{"compound": "Mg3Sc4O9", "space_group": "R3", "method": "DFT-r2SCAN", "energy of the self-trapped electron level below the conduction band edge [eV]": 1.97, "self-trapping energy of the electron polaron [eV]": 0.77, "Sc-site electron polaron level below the conduction band edge [eV]": 1.97}